Simulation summary

According to DFT (PBEsol), Au2 Mo1 Pd9 (I4/mmm) has a volume of the conventional unit cell (Z = 4) of 716.7 Å³.